Calculated properties

C4H14O8P2Zn in #15 | r2SCAN+rVV10 | bulk over shear modulus 2.05 | longitudinal sound speed 4.18 km/s | transverse sound speed 2.27 km/s | mean sound speed 2.54 km/s | Debye temperature 358 K | minimum lattice thermal conductivity 1.1 W/(m K)
Fe3Rh in I4/mmm, (103) surface | r2SCAN meta-GGA | surface energy 2.53 J/m²
titanium molybdenum germanide (Ti2MoGe2) in #127 | r2SCAN meta-GGA | field gradient Vzz (Ti) -1.68 ×10²¹ V/m² | field gradient's asymmetry (Ti) 0.84 | quadrupole coupling size (Ti) 10.0 MHz | highest NQR line (Ti) 1.98 MHz | field gradient Vzz (Mo) 1.33 ×10²¹ V/m² | field gradient's asymmetry (Mo) 0.00
Ba4N2HI in #166, +2.25% uniaxial strain along [0001] | HSE06 hybrid DFT | computed smallest direct gap 2.129 eV
mercury cadmium telluride (HgCdTe2) in #8 | r2SCAN+rVV10 | formation energy -0.33 eV per atom
sodium lithium cerium oxide (Na3LiCe2O6) in #12 | r2SCAN shifted to the HSE06 gap | refractive index at long wavelengths 1.88 | electronic permittivity 3.54 | refractive index at 589 nm 1.93 | birefringence at long wavelengths 0.127 | birefringence at 589 nm 0.143 | Abbe number 27
Ag3In on CdZnTe2 (001) | r2SCAN with HSE06 band edges (remark: this method failed its lab check) | electron barrier 0.68 eV | hole barrier 0.80 eV
C5H4O3 in #14 | r2SCAN+rVV10 | mean Bader charge (C) 0.51 e | mean Bader charge (H) 0.27 e | mean Bader charge (O) -1.21 e
Ba4Nb2TeO12 in #160, Sb dopant on a Te site (Sb_Te) | r2SCAN with HSE06 band edges | emission width at 300 K (electron capture at charge 0) 0.64 eV
lanthanum cobalt antimonide (La6Co13Sb) in #140 | r2SCAN meta-GGA | electrons per atom (filled shells, Sb 5s) 1.5 | band centre from the Fermi level (filled shells, Sb 5s) -9.48 eV | electrons per atom (filled shells, Sb 5p) 3.7 | band centre from the Fermi level (filled shells, Sb 5p) -2.77 eV
V2O4(OH) in #12 | r2SCAN+U | magnetisation 0.12 T
cubic perovskite CsHgF3, -3.6% biaxial strain in the (111) plane, other dimensions held | HSE06@PBE | computed smallest direct gap 5.354 eV
non-crystalline (Nb2O5)0.62(Bi2O3)0.38 | r2SCAN+rVV10 (remark: a learned potential made the glass) | Cahill-Pohl minimum thermal conductivity at 300 K 0.67 W/(m K) | Cahill-Pohl minimum thermal conductivity at high temperature 0.71 W/(m K) | longitudinal speed of sound 3.72 km/s | transverse speed of sound 2.02 km/s
LaCuIn in P-62m | r2SCAN meta-GGA | width of hyperbolic range 0.00 eV | mean interband ε2 from 800 to 2500 nm 39
intermetallic Th2Ag in #140 | r2SCAN meta-GGA | absorption of a small sphere in water (400 to 700 nm) 11 μm²/μm³ | absorption of a small sphere in water (700 to 1350 nm) 2.7 μm²/μm³
Na2SnSi2O7 in P-1 | r2SCAN meta-GGA | field gradient Vzz (Sn) -2.17 ×10²¹ V/m² | field gradient's asymmetry (Sn) 0.53